According to EV93, the (010) surface of LiInF3 (space group P-1) (9.5 Å film) has a workfunction of 5.0 eV.
At the r²SCAN+SOC level, a (1 1 0) slab of Ba4CaAg (space group P4/mmm) (5.8-Å-thick slab) shows a workfunction of 2.3 eV.
At the r2SCAN meta-GGA level, a (0 1 1) slab of TaNb2B4 (space group Immm) (Nb-terminated, with B beneath) shows a workfunction of 3.5 eV.
According to r²SCAN+rVV10, the (31-2) surface of HfTi4N4 (space group C2/m) has a workfunction of 2.8 eV.